DFT results

| compound | space group | theory | result |
|---|---|---|---|
| Mg4TeSe2S | Pmn21 | HSE06 | volume of the unit cell 432.5 Å³; number of atoms in the cell 16 |
| PbSb | P4/mmm | r2SCAN+D3(BJ) | volume of the unit cell (Z = 1) 61.36 Å³ |
| NaO₈PuSeW | I4̄ | r2SCAN | volume of the unit cell (Z = 2) 316.6 Å³ |
| BLuPtRh₂ | P4/mmm | PBEsol | volume of the unit cell (5 atoms) 71.70 Å³; volume per atom 14.34 Å³ |